{"formula": "Co2CdCsBr8", "sg": "R-3, rhombohedral", "xc": "r2SCAN+U+rVV10", "energy above hull (E_hull) [meV per atom]": 93, "total DOS at the Fermi energy [per eV per atom]": 0.89, "band value of the electronic specific heat coefficient [mJ/(mol K²)]": 25.2, "ρ_calc [g/cm^3]": 4.56}
{"formula": "U2CeK2S6", "sg": "C2/m, monoclinic", "xc": "r2SCAN+rVV10", "energy above hull (E_hull) [meV per atom]": 39, "cohesive energy Ec [eV/atom]": 5.24, "total DOS at the Fermi energy [per eV per atom]": 0.22, "band value of the electronic specific heat coefficient [mJ/(mol K²)]": 5.7, "ρ_calc [g/cm^3]": 4.54, "DFT+SOC formation energy [eV/atom]": -1.899}
{"formula": "Bi3Pr5", "sg": "P6_3/mcm, hexagonal", "xc": "r2SCAN+rVV10", "remark": "4f levels left out", "energy above hull (E_hull) [meV per atom]": 0.0, "total DOS at the Fermi energy [per eV per atom]": 0.83, "band value of the electronic specific heat coefficient [mJ/(mol K²)]": 15.60, "ρ_calc [g/cm^3]": 8.52, "DFT+SOC formation energy [eV/atom]": -0.949}
{"formula": "SrPtZn4", "sg": "P-6m2", "xc": "DFT-r2SCAN", "energy above hull (E_hull) [meV per atom]": 44, "cohesive energy Ec [eV/atom]": 2.67, "total DOS at the Fermi energy [per eV per atom]": 0.51, "band value of the electronic specific heat coefficient [mJ/(mol K²)]": 7.14, "ρ_calc [g/cm^3]": 8.23, "DFT+SOC formation energy [eV/atom]": -0.429}